First-principles data

When VN (I41md) is calculated with r²SCAN, the mean force-constant self-term for V is 433 N/m and the mean force-constant self-term for N is 287 N/m.
We ran r²SCAN on Pd8B2Sb (No. 12) and found that its density of electronic states at εF is 0.36 per eV per atom.
We ran PBE on Na2SrGeS4 (R3c) and found that its formation energy is -1.2 eV per atom.
When Ti2Ga3Al4 (C2/m) is calculated with r²SCAN, the interband ε2 at 0.5 eV is 49, the interband ε2 at 0.75 eV is 36, the interband ε2 at 1 eV is 33, the interband ε2 at 1.25 eV is 27, the interband ε2 at 1.5 eV is 30 and the interband ε2 at 2 eV is 37.
We ran vdW-DF2 on Rb2AgVSe4(1 0 0) surface (No. 70) (thickness t = 7.4 Å) and found that its max. atomic spin moment ms is 2.080 μ_B.
We ran r²SCAN+rVV10 on La6As2PCl3 (C2/m) and found that its formation energy is -2.0 eV per atom.
We ran r²SCAN on MnRh2Se4 (No. 227) (calculated at 300 K) and found that its median mean free path of heat carriers is 130 nm, its median phonon group velocity (heat-carrying modes) is 2.2 km/s and its τ_median of heat-conducting phonons is 48 ps.
We ran r²SCAN on Rh2S3 (No. 167) (calculated at 600 K) and found that its median mean free path of heat carriers is 53 nm, its median phonon group velocity (heat-carrying modes) is 3.3 km/s and its τ_median of heat-conducting phonons is 14 ps.
We ran r²SCAN with HSE06 band edges on Tm on Ba's site in BaZn2O3 (Immm) (remark: 4f levels left out) and found that its donor ionization energy (+1/0) is 0.01 eV.
We ran HSE06 on Ba6As2ON (No. 14) and found that its calculated band-gap energy is 0.0 eV.
We ran r²SCAN on the (111) surface of K (P63/mmc) and found that its surface energy per unit area is 0.1 J/m². In the lab, K (bcc, Im-3m) shows a mean surface energy of 0.149 J/m².
When In6Se3S2 (No. 166) is calculated with r²SCAN, the line resistivity at 8 nm linewidth and 300 K (square cross-section, r2SCAN with any spin-orbit coupling correction) is 127.3 μΩ-cm, the electron transport relaxation time τtr at room temperature (Drude model, r2SCAN, incl. any SOC correction) is 7.8 fs, the r2SCAN Ziman electron-phonon resistivity at 77 K, SOC-corrected where applicable is 21.28 μΩ-cm, the plasma frequency (r2SCAN, with any SOC correction) is 2.42 eV, the phonon-limited (1/ρ)(dρ/dT) at room temperature is 0.347 % per K and the ratio of worst-direction to best-direction resistivity in r2SCAN, after any SOC correction is 2.15.